First-principles data

[r²SCAN] tetragonal Co2 Ge2 Th1 (I4/mmm): DOS at EF with SOC = 0.51 per eV per atom
[r2SCAN+rVV10] Ru(0001) in contact with HfO2(110) (polar orthorhombic hafnia type): interface spacing = 2.08 Å
[r²SCAN] tetragonal Cu1 F3 Tl1 (I4/mcm): in-plane (ab) hole effective mass = 6.7 m0, mh* (∥ c) = 7.0 m0
[r2SCAN+rVV10] monoclinic ordered Ba1.5Ca0.5Pt (C2/m): 5p orbital population per Ba atom (occupied states) = 6.0, DOS-weighted average of E − EF over occupied Ba 5p states = -14.05 eV, 5d orbital population per Pt atom (occupied states) = 9.5, DOS-weighted average of E − EF over occupied Pt 5d states = -2.97 eV
[PBEsol on HSE06 bands with spin–orbit coupling] trigonal B1 Ga1 P2 (P3m1), +0.8% (10-10) biaxial strain (remark: doubtful): μn (300 K, normal to strain plane) = 353.2 cm² V⁻¹ s⁻¹
[TASK] trigonal Li2 P2 Zr1 (P-3m1): excess of the minimum direct energy gap over Eg (DFT, TASK functional) = 0.84 eV
[HSE06 with spin–orbit coupling] inverse perovskite Sr3GeO (Pnma), hole-type charge carriers: (S²σ/τ)_max at T = 600 K = 18 ×10¹⁰ W/(m K² s)
[r²SCAN] ZrMoN (P4/nmm): mean atomic volume = 13.5 Å³/atom
[PBEsol] tetragonal Ca1 Ir1 Ta1 (P4/nmm): E_f = -0.38 eV atom⁻¹
[a learned potential, on a structure that the potential relaxed and DFT didn't] tetragonal As4 Sr1 (P41212): mean atomic volume of the structure optimised with a machine-learned potential and not with DFT = 29.19 Å³/atom, MLIP formation energy (MLIP-relaxed structure, no DFT relaxation) = -0.450 eV atom⁻¹, ΔE_MLIP vs. competing phases (MLIP-relaxed, not DFT-relaxed) = 119 meV/atom
[r²SCAN] monoclinic In5 Pd2 Zr4 (P2/m): Zr-4d N(EF) per eV per Zr atom = 0.80, Pd-4d N(EF) per eV per Pd atom = 0.20, In-5s N(EF) per eV per In atom = 0.029, In-5p N(EF) per eV per In atom = 0.21
[r2SCAN+rVV10] monoclinic Ce2 Pa1 Rb3 Te6 (C2/m): computed band gap of the insulating spin channel = 2.08 eV
[r²SCAN] orthorhombic F5 Rb1 Se1 (Pnma): cv at 298 K = 0.575 kJ/(kg K)
[r2SCAN shifted to the HSE06 gap with spin–orbit coupling] rhombohedral At2 Ca2 Se1 (R-3m): computed absorption threshold measured from the band-gap energy = 0.61 eV, direct-transition absorption onset at α = 10 × 10⁴ cm⁻¹ = 3.43 eV, direct optical absorption coefficient α at λ = 589 nm = 0.00 per μm, ideal solar cell efficiency for a 0.5 μm thick absorber with direct absorption only = 3.1 %
[r²SCAN] Ca2PtAlO6 (P21/c) (remark: may be too low, without LO-TO splitting): max. phonon frequency = 749 1/cm
[r2SCAN+U shifted to the HSE06 gap] orthorhombic F3 Fe1 K2 O4 S1 (Pbcn): refractive index for 589 nm light polarised parallel to the a-axis = 1.56, nb(589 nm) = 1.59, nc(589 nm) = 1.55
[r2SCAN+rVV10] triclinic C8H8O2S2 (P-1): E_f = -0.17 eV atom⁻¹
[r2SCAN+rVV10] C2/m Y2Si2O7(010)/Fm-3m ZrO2(111) interface: W_sep = 1.03 J/m², shortest nearest-neighbour distance across the interface = 2.11 Å, interface dipole barrier = -1.01 eV
[HSEsol] w-aluminum nitride: modulus of elasticity in shear (isotropic) = 131 GPa, isotropic Young's modulus = 327 GPa, ν (polycrystalline) = 0.249, second-order elastic constant C11 = 413 GPa, second-order elastic constant C12 = 147 GPa, second-order elastic constant C13 = 115 GPa; vs measured: shear modulus 137 GPa (ceramic, 298 K), Young's modulus 345 GPa (298 K), Poisson's ratio 0.25 (ceramic, hot-pressed), C11 411 GPa (wurtzite, single crystal, Brillouin scattering), C12 149 GPa, C13 100 GPa (wurtzite, 300 K)
[r²SCAN] tetragonal Cu4 Hf3 Si6 (I4/mmm): 5d orbital population per Hf atom (occupied states) = 3.4, DOS-weighted average of E − EF over occupied Hf 5d states = -2.94 eV, 3d orbital population per Cu atom (occupied states) = 9.7, DOS-weighted average of E − EF over occupied Cu 3d states = -4.19 eV, 3p orbital population per Si atom (occupied states) = 3.0, DOS-weighted average of E − EF over occupied Si 3p states = -4.00 eV
[r²SCAN] hexagonal B1 Ho1 Ni4 (P6/mmm): unscreened Drude plasma energy = 3.72 eV, minimum principal-axis bare plasma energy ħω_p,min = 2.92 eV, lowest plasmon excitation energy = 14.89 eV, −Re(ε)/Im(ε) at a wavelength of 633 nm = 0.21, solar energy absorption of an opaque layer = 37 %, daylight transmission at 10 nm thickness = 20 %
[r2SCAN with HSE06 band edges] rhombohedral Cd1 K2 O6 Se2 (R-3m), point defect Cd(i), growth conditions most conducive to defect formation (remark: further charges may be stable): formation energy ΔEf with the Fermi level at the center of the bandgap = 3.90 eV
[LDA] cubic Cd1 Ni1 Rh1 Sc1 (F-43m): min. optical phonon freq. at Γ (imag. as negative) = 149.2 1/cm
[PBEsol] rhombohedral As3 Ga5 N2 (R3m): min. optical phonon freq. at Γ (imag. as negative) = 44.65 1/cm